DFT results

* Sn<sub>2</sub>Zr<sub>5</sub>C<sub>3</sub> (space group R-3m), (01-12)-oriented surface, Sn-terminated, with Zr, Zr, C and ZrC beneath: r²SCAN surface energy 1.69 J/m^2
* Al<sub>3</sub>ZnPd (space group Cmce): r²SCAN ρ<sub>calc</sub> 5.27 g/cm³
* monoclinic GaTe: r2SCAN+rVV10 average electron effective mass 0.28 m₀
* Mo<sub>2</sub>Gd<sub>5</sub>O<sub>12</sub> (space group P1): HSE theoretical VBM–CBM gap 1.59 eV
* AuCs<sub>3</sub>Si<sub>4</sub> (space group Pmmn): r²SCAN formation enthalpy -0.24 eV atom⁻¹
* ScGe<sub>2</sub> (space group Cmcm): r²SCAN volume 18.4 Å³ per atom
* InWO<sub>4</sub> (space group Cmmm), biaxial ε<sub>∥</sub> = +1%, (001) plane: GGA-PBEsol volume 12.2 Å³ per atom
* amorphous Te<sub>0.52</sub>As<sub>0.28</sub>Se<sub>0.14</sub>Sb<sub>0.06</sub>: r2SCAN+rVV10 (remark: a learned potential made the glass; this method failed its lab check; its conductivities tend to be low) Allen-Feldman thermal conductivity at 100 K 0.128 W m-1 K-1, Allen-Feldman thermal conductivity at 150 K 0.132 W m-1 K-1, Allen-Feldman thermal conductivity at 200 K 0.134 W m-1 K-1, Allen-Feldman thermal conductivity at 250 K 0.134 W m-1 K-1, Allen-Feldman thermal conductivity at 400 K 0.135 W m-1 K-1, Allen-Feldman thermal conductivity at 500 K 0.136 W m-1 K-1
* Mn<sub>3</sub>LiS<sub>4</sub>F<sub>2</sub> (space group P-3m1), substitutional P on the S site (P<sub>S</sub>) (3-fold site), 1 of 12 replaced: mBEEF (remark: doubtful: it includes the strain energy of another functional's geometry) substitution energy E<sub>sub</sub> 1.74 eV
* HfSrO<sub>3</sub> (space group Pnma), at T = 300 K: r²SCAN third-order force as a percentage of the second-order force for classical thermal displacements 14, 4ph percentage of the scattering rate of heat-carrying modes 10, percentage contribution of tunneling to thermal conductivity 12
* Mn3Ru4Al (space group Pmmm): r²SCAN average interband contribution to Im(ε) in the 800–2500 nm range 53
* Bi<sub>2</sub>Sc<sub>4</sub>SbAs (space group P2/m): r2SCAN+rVV10 lightness in the CIE L*a*b* color space 71, color coordinate a* 1, CIELAB b* (+ yellow, − blue) -6, CIE 1976 a,b chroma 7
* Cu<sub>4</sub>YSrBaO<sub>8</sub> (space group Amm2): r²SCAN N_5d(E<sub>F</sub>) of Ba in states/(eV·Ba atom) 0.012, N_4d(E<sub>F</sub>) of Sr in states/(eV·Sr atom) 0.012, N_4d(E<sub>F</sub>) of Y in states/(eV·Y atom) 0.006, N_3d(E<sub>F</sub>) of Cu in states/(eV·Cu atom) 0.27, N_2p(E<sub>F</sub>) of O in states/(eV·O atom) 0.13
* MnSnF4 (space group P-1): r2SCAN+U m<sub>h</sub>* at 24° from [01−1] 2.8 m₀, hole effective mass along a 12 m₀, m<sub>h</sub>* at 15° from [011] 38 m₀
* RbAg2MnBr8 (space group P-1): HSE theoretical minimum vertical gap between the valence and conduction bands 0.35 eV
* AlFeMgO<sub>4</sub> (space group P4<sub>1</sub>22), at T = 300 K: r2SCAN+U κ<sub>L</sub>,a 20 W m-1 K-1, κ<sub>lat</sub> (b axis) 20 W m-1 K-1, phonon thermal conductivity parallel to c 22 W m-1 K-1
* C<sub>30</sub>H<sub>24</sub>Cl<sub>6</sub>N<sub>4</sub>O<sub>8</sub>Zn<sub>2</sub> (space group P-1): r2SCAN+rVV10 electron density-of-states effective mass 9.9 m₀, effective density of states in the conduction band at 300 K 7.8e+20 per cm³, energy separation between the two lowest conduction bands 0.95 eV, effective mass (holes) 40 m₀, hole density-of-states effective mass 12 m₀, effective density of states in the valence band at 300 K 1e+21 per cm³
* Y<sub>3</sub>NS<sub>3</sub> (space group Pnma): r²SCAN hole effective mass along [001] 0.83 m₀, hole effective mass along a 2.2 m₀, b-axis hole effective mass 2.3 m₀
* NH<sub>4</sub>AgBr<sub>3</sub> (space group P-4m2): r²SCAN average Bader charge of Ag 0.66 e, average Bader charge of N -1.13 e, average Bader charge of H 0.49 e, average Bader charge of Br -0.50 e
* SnGa<sub>2</sub>ZnN<sub>4</sub> (space group Pc): r²SCAN net magnetic moment μ 0.00 μB per atom
* SiP, sheet, two layers, turned 180°, P over a hollow: r²SCAN electron affinity χ 4.51 eV
* TiRhP (space group Pnma): r²SCAN electric field gradient (EFG) V<sub>zz</sub> at phosphorus nuclei 1.10 ×10²¹ V/m², P quadrupolar asymmetry parameter η<sub>Q</sub> 0.68
* AuCsSe<sub>3</sub> (space group C2/c), at T = 300 K: r2SCAN+rVV10 median group speed of heat-carrying modes in the direction of best heat conduction 0.93 km/s, median lifetime of heat-carrying phonons along the direction of highest thermal conductivity 3.7 ps
* Zr4InGe (space group P4/mcc): TM N(E) within ~0.4 eV of E<sub>F</sub> 0.885 states/eV per atom